crystal & symmetry & case & theory & remark & result \\
\hline
ordered Hg$_{0.25}$Cd$_{0.75}$Se & Pmn2$_1$, orthorhombic & lithium replacing cadmium, 2a (0, 0.83, 0.5), allowed μ$_i$ giving the lowest defect ΔH$_f$ & r²SCAN+rVV10 with HSE06 band edges & - & defect formation energy of the +1 charge state for E$_F$ at the valence band edge 1.21 eV; defect formation energy of the 0 charge state for E$_F$ at the valence band edge 0.91 eV; defect formation energy of the -1 charge state for E$_F$ at the valence band edge 0.96 eV \\
Ca$_5$Bi$_3$F & I4/mcm, tetragonal & interstitial hydrogen atom, in the growth regime where the defect forms most readily & r²SCAN+rVV10 with HSE06 band edges & - & defect formation energy of the 0 charge state for E$_F$ at the valence band edge 0.79 eV; defect formation energy of the -1 charge state for E$_F$ at the valence band edge 0.80 eV \\
cristobalite-like GeSe$_2$ & I$\bar{4}$2d, tetragonal & vacant selenium site, in the growth regime where the defect forms most readily & r²SCAN+rVV10 with HSE06 band edges & - & defect formation energy of the +2 charge state for E$_F$ at the valence band edge 0.73 eV; defect formation energy of the +1 charge state for E$_F$ at the valence band edge 1.51 eV; defect formation energy of the 0 charge state for E$_F$ at the valence band edge 1.06 eV; defect formation energy of the -1 charge state for E$_F$ at the valence band edge 2.43 eV; defect formation energy of the -2 charge state for E$_F$ at the valence band edge 3.98 eV \\
wolframite InTaO4 & P2/c & O vacancy, site 4g at 0.24 0.12 0.6, in the growth that favours it most & r²SCAN with HSE06 band edges & further charges may be stable & defect formation energy of the +2 charge state for E$_F$ at the valence band edge -4.38 eV; defect formation energy of the +1 charge state for E$_F$ at the valence band edge -1.08 eV; defect formation energy of the 0 charge state for E$_F$ at the valence band edge 2.14 eV; defect formation energy of the -1 charge state for E$_F$ at the valence band edge 6.90 eV; defect formation energy of the -2 charge state for E$_F$ at the valence band edge 11.81 eV \\
Cs$_3$Tb$_2$DyS$_6$ & C2/m, monoclinic & vacant terbium site, in the growth regime where the defect forms most readily & r²SCAN+rVV10 with HSE06 band edges & further charges may be stable & defect formation energy of the +3 charge state for E$_F$ at the valence band edge 1.58 eV; defect formation energy of the +2 charge state for E$_F$ at the valence band edge 2.14 eV; defect formation energy of the +1 charge state for E$_F$ at the valence band edge 2.57 eV; defect formation energy of the 0 charge state for E$_F$ at the valence band edge 4.04 eV; defect formation energy of the -1 charge state for E$_F$ at the valence band edge 4.98 eV; defect formation energy of the -2 charge state for E$_F$ at the valence band edge 6.15 eV \\
Zr2N2Se & P63/mmc & Fe on Zr's site, in the growth that favours it most & r²SCAN with HSE06 band edges & further charges may be stable & defect formation energy of the +1 charge state for E$_F$ at the valence band edge 3.35 eV; defect formation energy of the 0 charge state for E$_F$ at the valence band edge 2.96 eV; defect formation energy of the -1 charge state for E$_F$ at the valence band edge 3.18 eV; defect formation energy of the -2 charge state for E$_F$ at the valence band edge 4.52 eV \\
HgGa$_4$Sb$_4$Te & R3m, rhombohedral & vacant tellurium site, in the growth regime where the defect forms most readily & r²SCAN+rVV10 with HSE06 band edges & - & defect formation energy of the +2 charge state for E$_F$ at the valence band edge 1.50 eV; defect formation energy of the +1 charge state for E$_F$ at the valence band edge 1.60 eV; defect formation energy of the 0 charge state for E$_F$ at the valence band edge 1.07 eV; defect formation energy of the -1 charge state for E$_F$ at the valence band edge 1.27 eV; defect formation energy of the -2 charge state for E$_F$ at the valence band edge 1.59 eV \\
ordered BaZr$_{0.5}$Ti$_{0.5}$O$_3$ & Fm$\bar{3}$m, cubic & vacant titanium site, in the growth regime where the defect forms most readily & r²SCAN with HSE06 band edges & further charges may be stable & defect formation energy of the +1 charge state for E$_F$ at the valence band edge 5.46 eV; defect formation energy of the 0 charge state for E$_F$ at the valence band edge 6.61 eV; defect formation energy of the -1 charge state for E$_F$ at the valence band edge 8.25 eV; defect formation energy of the -4 charge state for E$_F$ at the valence band edge 11.58 eV \\
PbZrO$_3$ & Amm2, orthorhombic & vacant oxygen site, 4e site at (0.5, 0.23, 0.15), most favorable growth conditions for the defect & r²SCAN with HSE06 band edges & further charges may be stable; By its imaginary polar vibration the perfect crystal would distort at 0 K, and these numbers are for the undistorted form & defect formation energy of the +2 charge state for E$_F$ at the valence band edge -3.08 eV; defect formation energy of the +1 charge state for E$_F$ at the valence band edge -0.16 eV; defect formation energy of the 0 charge state for E$_F$ at the valence band edge 2.58 eV; defect formation energy of the -1 charge state for E$_F$ at the valence band edge 6.25 eV; defect formation energy of the -2 charge state for E$_F$ at the valence band edge 9.54 eV \\
Sr$_2$ZnS$_3$ & Pnma, orthorhombic & lithium replacing zinc, in the growth regime where the defect forms most readily & r²SCAN with HSE06 band edges & - & defect formation energy of the +1 charge state for E$_F$ at the valence band edge 0.43 eV; defect formation energy of the 0 charge state for E$_F$ at the valence band edge 0.77 eV; defect formation energy of the -1 charge state for E$_F$ at the valence band edge 1.32 eV \\
3R β-CuSCN & - & arsenic replacing sulfur, in equilibrium with the competing phases the host would decompose into & r²SCAN with HSE06 band edges & - & defect formation energy of the 0 charge state for E$_F$ at the valence band edge 1.33 eV; defect formation energy of the -1 charge state for E$_F$ at the valence band edge 2.58 eV \\
Ca$_4$(CN$_2$)N$_2$ & Pnma, orthorhombic & native nitrogen interstitial, in the growth regime where the defect forms most readily & r²SCAN with HSE06 band edges & - & defect formation energy of the +1 charge state for E$_F$ at the valence band edge 0.77 eV; defect formation energy of the 0 charge state for E$_F$ at the valence band edge 1.78 eV; defect formation energy of the -1 charge state for E$_F$ at the valence band edge 3.55 eV; defect formation energy of the -3 charge state for E$_F$ at the valence band edge 7.74 eV \\
β-RbSmMo$_2$O$_8$ & - & vacant rubidium site, in the growth regime where the defect forms most readily & r²SCAN with HSE06 band edges & further charges may be stable & defect formation energy of the +1 charge state for E$_F$ at the valence band edge 2.77 eV; defect formation energy of the 0 charge state for E$_F$ at the valence band edge 1.99 eV; defect formation energy of the -1 charge state for E$_F$ at the valence band edge 3.25 eV \\
Y6WO12 & R-3 & N on O's site, site 18f at 0.04 0.18 0.89, in the growth that favours it most & r²SCAN with HSE06 band edges & - & defect formation energy of the +3 charge state for E$_F$ at the valence band edge -1.41 eV; defect formation energy of the +2 charge state for E$_F$ at the valence band edge -0.79 eV; defect formation energy of the -1 charge state for E$_F$ at the valence band edge 3.84 eV \\
BaZrO$_3$ & R$\bar{3}$c, rhombohedral & vacant oxygen site, in the growth regime where the defect forms most readily & r²SCAN with HSE06 band edges & further charges may be stable & defect formation energy of the +2 charge state for E$_F$ at the valence band edge -6.49 eV; defect formation energy of the +1 charge state for E$_F$ at the valence band edge -3.20 eV; defect formation energy of the 0 charge state for E$_F$ at the valence band edge 1.07 eV \\
Ca$_6$GaN$_5$ & P6$_3$/mcm, hexagonal & vacant nitrogen site, Wyckoff 4d, x = 1/3, y = 2/3, z = 0, chemical potentials most favourable to this defect & r²SCAN with HSE06 band edges & further charges may be stable & defect formation energy of the +2 charge state for E$_F$ at the valence band edge -1.86 eV; defect formation energy of the +1 charge state for E$_F$ at the valence band edge -0.63 eV; defect formation energy of the 0 charge state for E$_F$ at the valence band edge 0.97 eV \\